DFT results

α-SeO2(100) with a rhombohedral RbTbSe2(0001) overlayer by r2SCAN+rVV10 with HSE06 band edges (remark: 4f levels left out) → valence offset (film less substrate) 2.58 eV, conduction offset (film less substrate) 0.10 eV
anti-Ruddlesden-Popper Ca4P2O(001) with a rhombohedral YOF(0001) overlayer by r2SCAN+rVV10 with HSE06 band edges → valence offset (film less substrate) -4.01 eV, conduction offset (film less substrate) 0.613 eV
Pnma CaSnO3(010) on Amm2 BaTiO3(100) by r2SCAN+rVV10 with HSE06 band edges → valence offset (film less substrate) -0.632 eV, conduction offset (film less substrate) 0.0611 eV
monoclinic YTaO4(010) with an orthorhombic InS(100) overlayer by r2SCAN+rVV10 with HSE06 band edges → valence offset (film less substrate) 1.86 eV, conduction offset (film less substrate) -1.89 eV
hexagonal Ba4Ta2O9(10-10) with an orthorhombic SrH2(011) overlayer by r2SCAN+rVV10 with HSE06 band edges → valence offset (film less substrate) 0.88 eV, conduction offset (film less substrate) -0.51 eV
Pmc21 ScAlN2(100) [wurtzite (11-20)] on R-3 CrCl3(0001) by r2SCAN+rVV10 with HSE06 band edges → valence offset (film less substrate) 2.57 eV, conduction offset (film less substrate) 2.87 eV
cubic InP(110) with a tetragonal SrS2(112) overlayer by r2SCAN+rVV10 with HSE06 band edges → valence offset (film less substrate) 0.173 eV, conduction offset (film less substrate) 1.17 eV
cubic CaSe(100) with a lorándite TlAsS2(001) overlayer by r2SCAN+rVV10 with HSE06 band edges → valence offset (film less substrate) -0.14 eV, conduction offset (film less substrate) -0.84 eV
rhombohedral Ba3As2O8(0001) with a cubic Na2Se(111) overlayer by r2SCAN+rVV10 with HSE06 band edges → valence offset (film less substrate) 2.83 eV, conduction offset (film less substrate) -0.492 eV
cubic GaSb(110) with a wurtzite-derived Mg2PN3(100) overlayer by r2SCAN+rVV10 with HSE06 band edges → valence offset (film less substrate) -0.29 eV, conduction offset (film less substrate) 4.24 eV
tetragonal AlInP2(112) [zincblende (110)] with a half-Heusler YNiSb(110) overlayer by r2SCAN+rVV10 with HSE06 band edges → valence offset (film less substrate) 0.967 eV, conduction offset (film less substrate) -0.819 eV
tetragonal Ba3SiO5(001) with a rhombohedral SrCeN2(10-14) overlayer by r2SCAN+rVV10 with HSE06 band edges → valence offset (film less substrate) 1.23 eV, conduction offset (film less substrate) -1.74 eV